First-principles data

ULa2K2S6 (C2/m) by r2SCAN+rVV10 -> magnetic moment 0.00 μB per formula unit
WInBiSe5 (P2_1/c) by r2SCAN+rVV10 -> magnetic moment 0.00 μB per formula unit
CuZr2Ge4 (Cmcm) by r2SCAN+rVV10 -> magnetic moment 0.00 μB per formula unit
SrEu2P2O8 (R-3m) by revTPSS -> magnetic moment 14.00 μB per formula unit
orthorhombic perovskite VScO3 by WC (remark: other calculations of this phase find no net moment) -> magnetic moment 2.0 μB per formula unit
RaCrF6 (C2/m) by r2SCAN+U -> magnetic moment 2.0 μB per formula unit
CuLuSrSe3 (Cmcm) by r2SCAN meta-GGA -> magnetic moment 0.00 μB per formula unit
pyrite-type MnSe2 (Pa-3) by HSE06 hybrid DFT -> magnetic moment 0.00 μB per formula unit
Fe5Ge7 (I4mm) by r2SCAN meta-GGA (remark: doubtful; another spin order may be lower) -> magnetic moment 6.98 μB per formula unit
IrOs2Ru (Amm2) by r2SCAN meta-GGA -> magnetic moment 0.00 μB per formula unit
CsCo2NbS6 (C2) by r2SCAN meta-GGA -> magnetic moment 0.00 μB per formula unit
SiPN3 (P2_1) by r2SCAN meta-GGA -> magnetic moment 0.00 μB per formula unit
WMnAg2O6 (R3) by r2SCAN meta-GGA (remark: another spin order may be lower) -> magnetic moment 3.0 μB per formula unit
Bi2AsSe2 (C2/m) by r2SCAN+D4 -> magnetic moment 0.00 μB per formula unit
Al2Ni7O10 (Pmma) by r2SCAN+U -> magnetic moment 0.00 μB per formula unit
Cr2In2O7 (R-3m) by PBE+U (remark: another spin order may be lower) -> magnetic moment 1.00 μB per formula unit
VBiPb2O6 (Cmc2_1) by r2SCAN meta-GGA -> magnetic moment 0.00 μB per formula unit
TiNb3Mn8 (Cm) by r2SCAN meta-GGA -> magnetic moment 5.00 μB per formula unit
CdIr4B3 (Pmmm) by r2SCAN meta-GGA -> magnetic moment 0.00 μB per formula unit
TiHfCN (R3m) by r2SCAN meta-GGA -> magnetic moment 0.00 μB per formula unit
Zr6FeNi (Fmmm) by r2SCAN meta-GGA (remark: another spin order may be lower) -> magnetic moment 1.24 μB per formula unit
K2HgSnTe4 (I-42m) by r2SCAN+rVV10 -> magnetic moment 0.00 μB per formula unit
InGdBa2Se5 (Cmc2_1) by DFT (PBE) (remark: in its own antiferromagnetic order) -> magnetic moment 0.00 μB per formula unit
Co3AlCa4O10 (Cm) by HSEsol (remark: another spin order may be lower) -> magnetic moment 8.00 μB per formula unit
CoO (C2/m) by r2SCAN+U -> magnetic moment 0.00 μB per formula unit
Be3BrF5 (C2) by r2SCAN meta-GGA -> magnetic moment 0.00 μB per formula unit
Cr3Fe2O12 (P2_1/c) by r2SCAN+U+rVV10 -> magnetic moment 0.00 μB per formula unit
MnFePtCo (P4mm) by TPSS (remark: another spin order may be lower) -> magnetic moment 8.85 μB per formula unit
Li4NaNBr2 (R-3m) by r2SCAN meta-GGA -> magnetic moment 0.00 μB per formula unit
MnNiAl2 (P4/mmm) by r2SCAN meta-GGA -> magnetic moment 2.8 μB per formula unit
FeCoHoCl7 (C2) by r2SCAN+U+rVV10 (remark: 4f moments left out; the magnetic order is undecided) -> magnetic moment 1.0 μB per formula unit
GaIr2KSi (I4mm) by DFT (PBE) -> magnetic moment 0.00 μB per formula unit